At the r2SCAN meta-GGA level, Ni5SnAs2 (Immm, orthorhombic) shows a unit cell volume of 214.8 Å³ and a number of formula units Z of 2. According to BEEF-vdW, Ir3NiGa2 (P-3m1, trigonal) has a unit cell volume of 83.15 Å³ and a number of formula units Z of 1. According to MACE-MPA-0 (machine-learned potential), Hf2V3Cu (R-3m, rhombohedral) has a unit cell volume (hexagonal axes) of 288.3 Å³ and a number of atoms in the cell of 18. At the r2SCAN+rVV10 level, Sr2RhCu (R3m) shows a unit cell volume (hexagonal axes) of 366.7 Å³ and a number of formula units Z of 3. According to r2SCAN meta-GGA, CsTl7 (R-3m) has a unit cell volume (hexagonal axes, 48 atoms) of 1686 Å³. At the r2SCAN+rVV10 level, AlPS4 (P222) shows a unit cell volume of 302.6 Å³ and a number of formula units Z of 2. According to r2SCAN meta-GGA, Mg2CdZnO4 (P-4m2, tetragonal) has a unit cell volume (8 atoms) of 102.8 Å³ and a volume per atom of 12.85 Å³. At the DFT (PBEsol) level, Ca4MgIr2ICl (I4/mcm, tetragonal) shows a unit cell volume (36 atoms) of 892.4 Å³. At the DFT (PBE) level, Hf2GeO6 (Immm, orthorhombic) shows a unit cell volume of 189.8 Å³, a number of atoms in the cell of 18 and a volume per atom of 10.55 Å³. At the DFT (PBEsol) level, CaMgIn (P-62m) shows a unit cell volume (Z = 3) of 235.1 Å³. According to DFT (PBE), Ga7PAs6 (R3m, rhombohedral) has a unit cell volume (hexagonal axes) of 979.0 Å³ and a number of atoms in the cell of 42. At the HSE06 hybrid DFT level, Be2CdZnSe4 (R3m) shows a unit cell volume (hexagonal axes) of 511.1 Å³ and a number of formula units Z of 3. At the r2SCAN meta-GGA level, Sr6Ca7 (R-3m, rhombohedral) shows a unit cell volume (hexagonal axes) of 1973 Å³, a number of formula units Z of 3 and a volume per atom of 50.58 Å³. At the r2SCAN+U level, LaMoO3 (Pnma, orthorhombic) shows a unit cell volume (20 atoms) of 269.2 Å³. According to r2SCAN meta-GGA, TiRuAl5 (P4/mmm, tetragonal) has a unit cell volume (7 atoms) of 112.1 Å³. According to r2SCAN meta-GGA, Nb5CuSn3 (P6_3/mcm, hexagonal) has a unit cell volume (Z = 2) of 330.1 Å³. At the r2SCAN meta-GGA level, Al5InP2As4 (P3m1) shows a unit cell volume of 274.7 Å³ and a number of formula units Z of 1. According to DFT (PBEsol), Hf6Bi2As (P-62m, hexagonal) has a unit cell volume of 191.2 Å³ and a number of formula units Z of 1. According to DFT-LDA, WB (P2_1/m, monoclinic) has a unit cell volume of 40.56 Å³, a number of atoms in the cell of 4 and a volume per atom of 10.14 Å³. According to r2SCAN meta-GGA, Y2AgIn2 (Pmc2_1, orthorhombic) has a unit cell volume (Z = 2) of 253.0 Å³. At the MACE-MPA-0 (machine-learned potential) level, V2CrSi6 (C222, orthorhombic) shows a unit cell volume of 222.8 Å³, a number of atoms in the cell of 18 and a volume per atom of 12.38 Å³. At the r2SCAN+rVV10 level, kesterite Ag2ZnSiS4 shows a unit cell volume of 327.5 Å³ and a number of formula units Z of 2. At the DFT-LDA level, NaCl-type GaAs shows a unit cell volume (Z = 4) of 148.6 Å³. At the r2SCAN+U level, MnB2O4 (C2/c, monoclinic) shows a unit cell volume (Z = 4) of 236.3 Å³. At the r2SCAN+rVV10 level, CsTh2S6 (Imm2, orthorhombic) shows a unit cell volume of 487.6 Å³ and a number of formula units Z of 2. At the PET-OMat-S (machine-learned potential) level, Ge3C (C2/m, monoclinic) shows a unit cell volume of 277.3 Å³, a number of atoms in the cell of 16 and a volume per atom of 17.33 Å³. At the AM05 level, BaTaO3 (Pm-3m) shows a unit cell volume of 67.61 Å³, a number of formula units Z of 1 and a volume per atom of 13.52 Å³. According to r2SCAN meta-GGA, Li4Fe4GeAs3 (P4mm, tetragonal) has a unit cell volume of 184.9 Å³ and a number of atoms in the cell of 12. According to r2SCAN meta-GGA, Si2SnGe (P-4m2, tetragonal) has a unit cell volume of 96.67 Å³ and a number of formula units Z of 1. According to r2SCAN meta-GGA, Li3Zn2SbO6 (C2/m, monoclinic) has a unit cell volume (Z = 2) of 230.4 Å³. According to r2SCAN meta-GGA, BiTh2O2 (I4/mmm, tetragonal) has a unit cell volume of 211.8 Å³, a number of atoms in the cell of 10 and a volume per atom of 21.18 Å³. According to revPBE+D3, demicheleite-(I) (BiSI) (Pnma) has a unit cell volume of 346.0 Å³, a number of atoms in the cell of 12 and a volume per atom of 28.83 Å³.